First-principles data

Q: What does r²SCAN + spin-orbit coupling give for RbVOCl4 (C2)?
A: The r2SCAN gap with the coupling is 1.47 eV.

Task: estimate the r2SCAN meta-GGA result for the (001) surface plane of ThAu2Si2 (I4/mmm) (terminated by half a layer of Au, with Si beneath).
Answer: tensile surface stress averaged over directions 0.7 N/m

Q: What does r2SCAN meta-GGA give for Ti7As4 (C2/m)?
A: The electrons per atom (filled shells, Ti 3d) is 3.0, the band centre from the Fermi level (filled shells, Ti 3d) is -1.64 eV, the electrons per atom (filled shells, As 4s) is 1.5, the band centre from the Fermi level (filled shells, As 4s) is -11.90 eV, the electrons per atom (filled shells, As 4p) is 3.9 and the band centre from the Fermi level (filled shells, As 4p) is -4.03 eV.

Q: What does HSE06 hybrid DFT give for the (010) surface plane of Y2WO6 (P2_12_12_1) (Y-terminated, with O beneath, from the bulk band edges)?
A: The surface ionization energy is 7.99 eV.

Q: What does r²SCAN+rVV10 shifted to the HSE06 gap give for C10H12N4OS (P-1)?
A: The refractive index at long wavelengths is 1.80, the electronic permittivity is 3.24, the refractive index at 589 nm is 1.84, the birefringence at long wavelengths is 0.415, the birefringence at 589 nm is 0.467 and the Abbe number is 24.

Q: What does HSE06 hybrid DFT give for CuMoO4 (C2/m)?
A: The theoretical least direct gap is 2.85 eV.

Q: What does r2SCAN meta-GGA give for CeNiRu2B2 (Cmmm)?
A: The magnetisation is 0.064 T and the spin polarisation at Fermi level is 34 %.

Q: What does r2SCAN meta-GGA give for RuRh2Pt3 (P2_1/m)?
A: The mean Bader charge (Ru) is 0.42 e, the mean Bader charge (Rh) is 0.14 e and the mean Bader charge (Pt) is -0.23 e.